HSE06+D3 predicts that orthorhombic C₈O₄Te₂ (#58) (biaxially strained by +3% in the (001) plane) has a maximum distance from C to its first-shell neighbors of 1.489 Å.
DFT (r2SCAN) gives monoclinic Ge₅C (#4) (uniaxial strain ε = +3% along [010]) a maximum distance from C to its first-shell neighbors of 2.149 Å and an average lateral strain of -1.710 %.